titanite-type AlCaSiO4F (T = 600 K) was studied in r2SCAN meta-GGA, where its size of cubic forces relative to harmonic forces in per cent for classical thermal motion equals 18, its 100 × τ_4ph⁻¹/τ_total⁻¹ for heat-carrying modes equals 16 and its percentage of κ_lat carried by phonon coherences equals 26. Within DFT (PBEsol), IrNiGe2 (P21/m) (remark: without LO-TO splitting) is found to have a highest-frequency Γ mode without LO–TO splitting of 277 1/cm. cubic ScB12(110) with a cubic ThN(100) overlayer, coincidence cell 3 was studied in r²SCAN+rVV10, where its separation work equals 3.13 J/m2, its shortest film–substrate distance equals 2.60 Å and its work function of ThN minus that of ScB12 equals -2.78 eV. Within r2SCAN meta-GGA, H-type lanthanum pyrosilicate (uniaxial [010] strain of +0.75%) is found to have a maximum distance from Si to its first-shell neighbors of 1.670 Å and a mean transverse normal strain of -0.109 %. Within r2SCAN meta-GGA, Cr2Ba3H12 (P-3m1) is found to have a formation energy of -0.43 eV/atom. the a-Si0.7Zr0.3O2/4H-SiC heterojunction was studied in dielectric-dependent PBE0 (remark: a learned potential made the glass), where its calculated E_g,ins equals 8.192 eV. ScMn2Ba3O9 (P63/mmc) was studied in r²SCAN+U, where its calculated density equals 5.92 g/cm^3. Within r²SCAN+rVV10, Ga2SrBa2As4 (C2/m) is found to have a Ba-site V_zz of -1.98 ×10²¹ V/m², an asymmetry parameter of the electric field gradient at Ba of 0.27, an absolute value of eQV_zz/h at the barium nucleus of 11.3 MHz, a highest Ba NQR frequency of 5.72 MHz, a Sr-site V_zz of 7.24 ×10²¹ V/m² and an asymmetry parameter of the electric field gradient at Sr of 0.01.